monoclinic EuNbO4 | DFT-r2SCAN | net magnetic moment: 1.00 μB/atom
CrMnCoSi in F-43m | DFT-r2SCAN | net magnetic moment: 0.50 μB/atom
tetragonal CdSiO3 in I41/a, no. 88 | DFT-r2SCAN | net magnetic moment: 0.00 μB/atom
cubic Y2Bi2O7 in Fd-3m, no. 227 | DFT-r2SCAN | net magnetic moment: 0.07 μB/atom
antiperovskite FeCo3N | HSE12 | net magnetic moment: 1.63 μB/atom
triclinic GdAg16In14GaSe16S16 in P1, no. 1 | r2SCAN+rVV10 (remark: the magnetic order is undecided) | net magnetic moment: 0.11 μB/atom
ScTi2Ta in P4/mmm | DFT-r2SCAN | net magnetic moment: 0.26 μB/atom
monoclinic CoPd4In3 in P2/m, no. 10, (001) biaxial strain, ε∥ = +1.6%, ε⊥ = 0 | DFT-HSE06 | net magnetic moment: 0.00 μB/atom
tetragonal Pd4Cu3H3 in I4mm, no. 107 | r2SCAN+rVV10 | net magnetic moment: 0.00 μB/atom
rhombohedral Ta3Si2N6 in R-3m, no. 166 | r2SCAN+D4 | net magnetic moment: 0.00 μB/atom
orthorhombic CoGe (100) in Pnma, no. 62, film 13.4 angstroms in thickness | DFT-PBEsol | net magnetic moment: 0.23 μB/atom
orthorhombic Y2FeCoAl4 in Amm2, no. 38 | DFT-r2SCAN | net magnetic moment: 0.00 μB/atom